Simulation summary

Task: estimate the SCAN result for cerium tetraboride [P4/mbm].
Answer: unit cell volume 208.0 Å³ and number of atoms in the cell 20

Q: What does PET-OMAD-S (machine-learned potential) give for Sr4YTe5 [I4/m]?
A: The unit cell volume (Z = 2) is 679.4 Å³ and the volume per atom is 33.97 Å³.

Task: estimate the DFT-LDA result for La2RuAlO6 [P4/mmm].
Answer: unit cell volume (Z = 1) 111.4 Å³ and volume per atom 11.14 Å³

Q: What does MACE-MPA-0+D3(BJ) (machine-learned potential) give for Al3BAs4 [Amm2]?
A: The unit cell volume is 328.6 Å³, the number of formula units Z is 2 and the volume per atom is 20.54 Å³.